| formula | space group | theory | result |
|---|---|---|---|
| Rb2Na4(O2)3 | P-6m2 | HSE06 | calculated band gap 3.24 eV |
| Sr2MgPb2O7 | P-421m | LAK | calculated smallest direct gap 1.861 eV |